Computed values

Mn₈Sn (I4/mmm, #139) (+1% uniaxial strain along [001]) was studied in r2SCAN meta-GGA, where its avg. transverse strain εT equals -0.373 %. Within r2SCAN meta-GGA, KCoF3 (P4/mmm) (+0.75% uniaxial strain along [001]) is found to have an avg. transverse strain εT of -0.148 %. Within HSE06 hybrid DFT, Mg₃S₂Te (P3̄m1, #164) (-1% uniaxial strain along [11-20]) is found to have an avg. transverse strain εT of 0.239 %. Within r2SCAN meta-GGA, CaGeN (P4/nmm, #129) (+1% uniaxial strain along [001]) is found to have an avg. transverse strain εT of -0.188 %.